{"formula": "Y3ZnAl2", "sg": "P-3m1", "xc": "r2SCAN", "states at the Fermi level [per eV per atom]": 0.47}
{"formula": "V2MoRh", "sg": "Cmcm", "xc": "r2SCAN", "elastic constant (C44) [GPa]": 108, "elastic constant (C55) [GPa]": 103, "elastic constant (C66) [GPa]": 105}
{"formula": "YSc5N6", "sg": "C2/m", "xc": "r2SCAN", "hole Frohlich coupling": 0.749, "hole polaron binding [meV]": 58, "hole polaron mass [m_e]": 0.54, "mean longitudinal polar phonon [meV]": 76}
{"formula": "CaV2O6", "sg": "C2/m", "case": "at 300 K", "xc": "r2SCAN", "median free path (heat carriers) [nm]": 4.0, "median speed (heat carriers) [km/s]": 3.2, "median lifetime (heat carriers) [ps]": 1.4}